A substitutional germanium impurity at the nitrogen site (Ge_{N}) in ScAl₃N₄ (Cm) was studied in r²SCAN, against HSE06's band edges, where its peak of the defect's emission equals 2.16 eV and its defect's classical barrier to capture equals 1.89 eV.